Calculated properties

formula & space group & functional & result \\
\hline
Tl2PuO2F4 & C2/m & r2SCAN+U & field gradient Vzz (Tl) -4.87 ×10²¹ V/m²; field gradient's asymmetry (Tl) 0.43; field gradient Vzz (O) 3.95 ×10²¹ V/m²; field gradient's asymmetry (O) 0.00; quadrupole coupling size (O) 2.45 MHz; highest NQR line (O) 0.734 MHz \\
Ba2Au3ZnIn4 & P-4m2 & r2SCAN & field gradient Vzz (Ba) 3.62 ×10²¹ V/m²; field gradient's asymmetry (Ba) 0.08; quadrupole coupling size (Ba) 20.6 MHz; highest NQR line (Ba) 10.3 MHz; field gradient Vzz (Zn) -2.20 ×10²¹ V/m²; field gradient's asymmetry (Zn) 0.00 \\
Ca1 Ir1 Zr1 & P4/nmm & r2SCAN & field gradient Vzz (Ca) -1.00 ×10²¹ V/m²; field gradient's asymmetry (Ca) 0.00; quadrupole coupling size (Ca) 0.982 MHz; highest NQR line (Ca) 0.210 MHz; field gradient Vzz (Zr) 5.84 ×10²¹ V/m²; field gradient's asymmetry (Zr) 0.00 \\
ordered Hf0.5Zr0.5Fe & P4/mmm & r2SCAN & field gradient Vzz (Hf) 1.56 ×10²¹ V/m²; field gradient's asymmetry (Hf) 0.00; quadrupole coupling size (Hf) 127 MHz; highest NQR line (Hf) 27.3 MHz; field gradient Vzz (Zr) 1.84 ×10²¹ V/m²; field gradient's asymmetry (Zr) 0.00 \\
Al2 Ba1 Ga2 & P4/nmm & r2SCAN & field gradient Vzz (Ba) 3.59 ×10²¹ V/m²; field gradient's asymmetry (Ba) 0.00; quadrupole coupling size (Ba) 20.5 MHz; highest NQR line (Ba) 10.3 MHz \\
Mn2PaSe6 & C2/m & r2SCAN+rVV10 & field gradient Vzz (Mn) 0.58 ×10²¹ V/m²; field gradient's asymmetry (Mn) 0.61; quadrupole coupling size (Mn) 4.60 MHz; highest NQR line (Mn) 1.30 MHz \\
Ir1 Na3 O6 Sc2 & C2/m & r2SCAN & field gradient Vzz (Sc) 1.55 ×10²¹ V/m²; field gradient's asymmetry (Sc) 0.01; quadrupole coupling size (Sc) 8.23 MHz; highest NQR line (Sc) 1.76 MHz \\
Pb1 S6 Sn3 & P2_1/m & r2SCAN+rVV10 & field gradient Vzz (Pb) 26.3 ×10²¹ V/m²; field gradient's asymmetry (Pb) 0.44 \\
O10 P2 Tl2 U1 & P-1 & r2SCAN & field gradient Vzz (U) 89.8 ×10²¹ V/m²; field gradient's asymmetry (U) 0.49 \\
Cr1 Pd3 Se4 & P-43m & r2SCAN & field gradient Vzz (Cr) 0.00 ×10²¹ V/m²; field gradient Vzz (Se) -10.1 ×10²¹ V/m²; field gradient's asymmetry (Se) 0.00 \\
CuC3N3H4Cl & P-1 & r2SCAN+rVV10 & field gradient Vzz (Cu) 5.57 ×10²¹ V/m²; field gradient's asymmetry (Cu) 0.87; quadrupole coupling size (Cu) 29.6 MHz; highest NQR line (Cu) 16.6 MHz; field gradient Vzz (Cl) -6.10 ×10²¹ V/m²; field gradient's asymmetry (Cl) 0.35 \\
Dy4 O7 S3 Si2 & I4_1/amd & r2SCAN & field gradient Vzz (Si) 2.72 ×10²¹ V/m²; field gradient's asymmetry (Si) 0.97 \\
Ba1 Ca1 Mg2 Rh1 & P4/mmm & r2SCAN & field gradient Vzz (Rh) 8.73 ×10²¹ V/m² \\
C12H16Br2CuN4O2 & P-1 & r2SCAN+rVV10 & field gradient Vzz (Cu) -8.89 ×10²¹ V/m²; field gradient's asymmetry (Cu) 0.03; quadrupole coupling size (Cu) 47.3 MHz; highest NQR line (Cu) 23.6 MHz; field gradient Vzz (O) 16.3 ×10²¹ V/m²; field gradient's asymmetry (O) 0.58 \\
Ca2 O1 Sb2 Sr2 & I4/mmm & r2SCAN+rVV10 & field gradient Vzz (Sr) -0.51 ×10²¹ V/m²; field gradient's asymmetry (Sr) 0.00; quadrupole coupling size (Sr) 3.73 MHz; highest NQR line (Sr) 0.622 MHz; field gradient Vzz (Ca) -4.22 ×10²¹ V/m²; field gradient's asymmetry (Ca) 0.07 \\
B2 Ir3 Zr1 & P6/mmm & r2SCAN & field gradient Vzz (Zr) -4.80 ×10²¹ V/m²; field gradient's asymmetry (Zr) 0.00; quadrupole coupling size (Zr) 20.4 MHz; highest NQR line (Zr) 6.13 MHz; field gradient's asymmetry (B) 0.00 \\
Ag1 Al2 Au2 Sr1 & P-3m1 & r2SCAN & field gradient Vzz (Al) 1.62 ×10²¹ V/m²; field gradient's asymmetry (Al) 0.00; quadrupole coupling size (Al) 5.75 MHz; highest NQR line (Al) 1.72 MHz \\
S8 V4 Zr1 & P6_3/mmc & r2SCAN & field gradient Vzz (Zr) -10.3 ×10²¹ V/m²; field gradient's asymmetry (Zr) 0.03; quadrupole coupling size (Zr) 44.0 MHz; highest NQR line (Zr) 13.2 MHz \\
Li1 Na3 Pu2 Te6 & C2/m & r2SCAN+rVV10 & field gradient Vzz (Li) 0.008 ×10²¹ V/m²; field gradient's asymmetry (Li) 0.28; quadrupole coupling size (Li) 0.0080 MHz; highest NQR line (Li) 0.004 MHz \\
RbFeMo2O8 & P-3 & r2SCAN+U & field gradient Vzz (Rb) -3.08 ×10²¹ V/m²; field gradient's asymmetry (Rb) 0.00; quadrupole coupling size (Rb) 9.94 MHz; highest NQR line (Rb) 4.97 MHz; field gradient Vzz (Fe) -0.55 ×10²¹ V/m²; field gradient's asymmetry (Fe) 0.01 \\
Rb3YAs2S8 & P21 & r2SCAN+rVV10 & field gradient Vzz (Y) -5.23 ×10²¹ V/m²; field gradient's asymmetry (Y) 0.33 \\
ScMn6Al6 & Imm2 & r2SCAN & field gradient Vzz (Sc) 0.87 ×10²¹ V/m²; field gradient's asymmetry (Sc) 0.38; quadrupole coupling size (Sc) 4.65 MHz; highest NQR line (Sc) 0.980 MHz \\
K3 Np1 S6 V2 & C2/m & r2SCAN & field gradient Vzz (V) 2.45 ×10²¹ V/m²; field gradient's asymmetry (V) 0.08; quadrupole coupling size (V) 3.08 MHz; highest NQR line (V) 0.661 MHz \\
NbMoC & Fdd2 & r2SCAN & field gradient Vzz (Nb) -7.61 ×10²¹ V/m²; field gradient's asymmetry (Nb) 0.64; quadrupole coupling size (Nb) 58.9 MHz; highest NQR line (Nb) 9.48 MHz; field gradient Vzz (Mo) -5.95 ×10²¹ V/m²; field gradient's asymmetry (Mo) 0.58 \\